DFT results

DFT-r2SCAN run on scottyite (BaCu2Si2O7), (001) slab, top layer 2 O, then BaO2 (out of BaSi2O2), O, 2 Si (out of BaSi2O2) and 2 Cu finished: occupied surface-state energy referenced to the valence band top = 0.41 eV, depth of empty surface states below the conduction band minimum = 0.45 eV, half the trace of the surface stress tensor (tensile positive) = -0.1 N/m
DFT-r2SCAN run on BaSi2O2N2 (space group Pbcn, orthorhombic), (010) slab, top layer N, then Si finished: occupied surface-state energy referenced to the valence band top = 0.11 eV, half the trace of the surface stress tensor (tensile positive) = 0.5 N/m
DFT-r2SCAN run on α-BaHf(PO4)2, (101) slab, top layer O, then O and 2 O finished: occupied surface-state energy referenced to the valence band top = 0.80 eV, half the trace of the surface stress tensor (tensile positive) = 2.0 N/m
r2SCAN+U run on BaCo(SeO3)2 (space group Pnma), (100) surface, ending in SeO2 over O finished: occupied surface-state energy referenced to the valence band top = 0.15 eV, half the trace of the surface stress tensor (tensile positive) = -0.1 N/m
r2SCAN+rVV10 run on Ba2MgAs2 (space group Cmc21), (100) surface, ending in Ba2MgAs2 over Ba2MgAs2 finished: occupied surface-state energy referenced to the valence band top = 0.19 eV, depth of empty surface states below the conduction band minimum = 0.13 eV, half the trace of the surface stress tensor (tensile positive) = 0.0 N/m
DFT-r2SCAN run on Gd6IrO12 (space group R-3, rhombohedral), (0001) slab, top layer 3 O, then 3 O and 3 Gd finished: occupied surface-state energy referenced to the valence band top = 0.33 eV, half the trace of the surface stress tensor (tensile positive) = 1.8 N/m
r2SCAN+U run on Mg2Mn(PO4)2 (space group P21/c), (13-1) surface, ending in O over O, O and O finished: occupied surface-state energy referenced to the valence band top = 0.90 eV, depth of empty surface states below the conduction band minimum = 0.33 eV, half the trace of the surface stress tensor (tensile positive) = 0.5 N/m
r2SCAN+rVV10 run on KCaBr3 (potassium calcium bromide) (space group Pnma, orthorhombic), (100) slab, top layer 2 Br, then K finished: occupied surface-state energy referenced to the valence band top = 0.50 eV, half the trace of the surface stress tensor (tensile positive) = 0.1 N/m
DFT-r2SCAN run on thortveitite-type Sc2Ge2O7 (space group C2/m), (010) surface, ending in Sc over 2 O finished: occupied surface-state energy referenced to the valence band top = 0.65 eV, half the trace of the surface stress tensor (tensile positive) = 0.1 N/m
DFT-r2SCAN run on calcium metagermanate wollastonite, (01-1) slab, top layer O, then O and O finished: occupied surface-state energy referenced to the valence band top = 1.42 eV, depth of empty surface states below the conduction band minimum = 0.39 eV, half the trace of the surface stress tensor (tensile positive) = 0.2 N/m
DFT-r2SCAN run on Sc2MoO6 (space group P4_2/mnm, tetragonal), (110) slab, top layer O, then 2 O finished: occupied surface-state energy referenced to the valence band top = 0.34 eV, depth of empty surface states below the conduction band minimum = 0.22 eV, half the trace of the surface stress tensor (tensile positive) = 0.3 N/m
r2SCAN+U run on perovskite KNiF3 (space group Pm-3m), (210) surface, ending in half a plane of KF over NiF2 finished: occupied surface-state energy referenced to the valence band top = 0.37 eV, depth of empty surface states below the conduction band minimum = 1.50 eV, half the trace of the surface stress tensor (tensile positive) = 0.2 N/m